Computed values

DFT-r2SCAN gives tetragonal La₆ScIn in P4/mmm a nearest neighbours (La–In) of 3.61 Å, a nearest neighbours (La–La) of 3.61 Å and a nearest neighbours (La–Sc) of 3.62 Å.
DFT-r2SCAN gives monoclinic Y₃Pt₄Al₇ in C2/m a nearest neighbours (Pt–Al) of 2.52 Å and a nearest neighbours (Y–Pt) of 2.98 Å.
r2SCAN+rVV10 gives cubic Cs₂LaGaCl₆ in Fm3̄m a nearest neighbours (La–Cl) of 2.76 Å, a nearest neighbours (Ga–Cl) of 2.85 Å and a nearest neighbours (Cs–Cl) of 3.96 Å.
DFT-r2SCAN predicts that tetragonal Mn₄SiSb₂ in I4/mcm has a nearest neighbours (Si–Si) of 2.42 Å, a nearest neighbours (Mn–Si) of 2.54 Å and a nearest neighbours (Mn–Sb) of 2.76 Å.